Calculated properties

We ran PET-OMAD-S (machine-learned potential) on Be5Pt (space group F-43m, #216) (remark: without LO-TO splitting) and found that its highest optical phonon frequency at Γ is 880 cm^-1.
We ran PET-OMAD-S (machine-learned potential) on Pt2CuAl (space group P4/mmm) (remark: without LO-TO splitting) and found that its highest optical phonon frequency at Γ is 260 cm^-1.
We ran DFT-PBE on Al2AsSb (space group P-4m2, #115) (remark: without LO-TO splitting) and found that its highest optical phonon frequency at Γ is 353 cm^-1.
We ran r2SCAN+rVV10 on PdSi5P4 (space group I-4, #82) (remark: without LO-TO splitting) and found that its highest optical phonon frequency at Γ is 515 cm^-1.
We ran r2SCAN+rVV10 on Na2BeF4 (space group Pnma) (remark: without LO-TO splitting) and found that its highest optical phonon frequency at Γ is 910 cm^-1.
When Na2ZrCl6 (space group P21/c) is calculated with r2SCAN+rVV10 (remark: without LO-TO splitting), the highest optical phonon frequency at Γ is 329 cm^-1.
We ran r2SCAN+D4 on As2Te2S (space group R-3m, #166) (remark: without LO-TO splitting) and found that its highest optical phonon frequency at Γ is 235 cm^-1.
We ran DFT-PBEsol on B2 ScCu (space group Pm-3m) (remark: without LO-TO splitting) and found that its highest optical phonon frequency at Γ is 193 cm^-1.
When Na5Sr4Nb7O24 (space group R3, #146) is calculated with DFT-r2SCAN (remark: without LO-TO splitting), the highest optical phonon frequency at Γ is 893 cm^-1.
When NaSrBrCl2 (space group P63mc, #186) is calculated with DFT-r2SCAN (remark: without LO-TO splitting), the highest optical phonon frequency at Γ is 247 cm^-1.
We ran MACE-MPA-0 (machine-learned potential) on HfZrV2N4 (space group P4/mmm, #123) (remark: without LO-TO splitting) and found that its highest optical phonon frequency at Γ is 534 cm^-1.
When NbMoN2 (space group P63/mmc) is calculated with PET-OMat-S (machine-learned potential) (remark: without LO-TO splitting), the highest optical phonon frequency at Γ is 633 cm^-1.